C40 VSi2
functional: r²SCAN
unit-cell volume (Z = 3): 112.6 Å³

TlInClBr (space group P4mm)
functional: LDA
unit-cell volume (4 atoms): 107.6 Å³

Au4Al3 (space group Im-3m, no. 229)
functional: GGA-PBEsol
unit-cell volume (14 atoms): 238.4 Å³
volume per atom: 17.03 Å³

Fe3TaSe5 (space group C2, no. 5)
functional: r2SCAN+rVV10
unit-cell volume (72 atoms): 1593 Å³
volume per atom: 22.12 Å³

U2N2Te (space group I4/mmm, no. 139)
functional: GGA-PBE
unit-cell volume: 190.9 Å³
number of atoms in the cell: 10
volume per atom: 19.09 Å³

cubic Heusler Mn3Ge (space group Fm-3m, no. 225)
functional: MACE-MPA-0 (machine-learned potential)
unit-cell volume (16 atoms): 192.2 Å³

WSn4C5 (space group P3m1, no. 156)
functional: PET-MAD-S 1.6 (machine-learned potential)
unit-cell volume (10 atoms): 154.4 Å³
volume per atom: 15.44 Å³

Mn2FeRh4Sb (space group I4/mmm, no. 139)
functional: r²SCAN
unit-cell volume (Z = 2): 235.0 Å³

ScCu4Ga (space group F-43m, no. 216)
functional: r²SCAN
unit-cell volume (Z = 4): 325.7 Å³

Ga2HfTeSe3 (space group P3m1, no. 156)
functional: r2SCAN+rVV10
unit-cell volume: 186.9 Å³
number of formula units Z: 1

NaPdTl2F6 (space group I4/mmm, no. 139)
functional: GGA-PBEsol
unit-cell volume (20 atoms): 312.3 Å³

TiSnS4 (space group P2/m, no. 10)
functional: LDA
unit-cell volume (6 atoms): 118.5 Å³
volume per atom: 19.74 Å³

Cs2ZrF6 (space group P-3m1, no. 164)
functional: HSE
unit-cell volume (Z = 1): 185.1 Å³

HfNbCu (space group P4/nmm)
functional: SCAN
unit-cell volume: 101.1 Å³
number of atoms in the cell: 6

CsK3Te2Cl8I4 (space group P-4m2, no. 115)
functional: GGA-PBEsol
unit-cell volume: 613.2 Å³
number of formula units Z: 1

GdZn (space group Pm-3m)
functional: r²SCAN
unit-cell volume: 46.02 Å³
number of formula units Z: 1
volume per atom: 23.01 Å³

W5Ta (space group P4/mmm, no. 123)
functional: r²SCAN
unit-cell volume: 97.55 Å³
number of formula units Z: 1

CaGa (space group Cmcm, no. 63)
functional: BLYP
unit-cell volume: 218.0 Å³
number of formula units Z: 4

NdTiNbO6 (space group P3, no. 143)
functional: r²SCAN
unit-cell volume: 118.8 Å³
number of formula units Z: 1
volume per atom: 13.20 Å³

ordered Ta0.2Nb0.8N (space group P-6m2, no. 187)
functional: PET-OMat-S (machine-learned potential)
unit-cell volume (10 atoms): 110.7 Å³
volume per atom: 11.07 Å³

HoICl2 (space group C2/m, no. 12)
functional: r2SCAN+D4
unit-cell volume (Z = 4): 555.4 Å³

TaPd3 (space group Pmmn, no. 59)
functional: PET-OMat-S (machine-learned potential)
unit-cell volume: 124.3 Å³
number of atoms in the cell: 8

AcVO3 (space group Pm-3m)
functional: r2SCAN+U
unit-cell volume: 62.85 Å³
number of formula units Z: 1

Y2ScGaN4 (space group R3m, no. 160)
functional: GGA-PBEsol
unit-cell volume (hexagonal axes): 294.2 Å³
number of formula units Z: 3
volume per atom: 12.26 Å³

MoV (space group Pm-3m, no. 221)
functional: TM
unit-cell volume: 28.69 Å³
number of atoms in the cell: 2

BaLaNi2As2 (space group P-3m1, no. 164)
functional: SevenNet-l3i5 (machine-learned potential)
unit-cell volume (6 atoms): 134.8 Å³

CrB-type TaB
functional: r²SCAN
unit-cell volume (Z = 4): 89.82 Å³

Hf4C3O (space group Cmmm, no. 65)
functional: r²SCAN
unit-cell volume (Z = 2): 197.0 Å³

Y5CuBi3 (space group P-62m, no. 189)
functional: r2SCAN+rVV10
unit-cell volume: 475.9 Å³
number of formula units Z: 2

HgSbAs (space group R3m)
functional: r2SCAN+rVV10
unit-cell volume (hexagonal axes, 9 atoms): 258.5 Å³

CsB(OH)4 (space group P42_12, no. 90)
functional: r²SCAN
unit-cell volume (Z = 2): 217.4 Å³

InAsO4 (space group Cmmm, no. 65)
functional: MACE-MPA-0 (machine-learned potential)
unit-cell volume (12 atoms): 138.4 Å³